* NiZnMg30O32 (space group P4/mmm, #123): r2SCAN+U mean Bader basin volume V_Bader of Mg 4.4 Å^3, mean Bader basin volume V_Bader of Zn 8.5 Å^3, mean Bader basin volume V_Bader of Ni 8.7 Å^3, mean Bader basin volume V_Bader of O 13.9 Å^3
* BiZrHfP (space group P-6m2, #187): r2SCAN N(E_F) with SOC 0.23 per eV per atom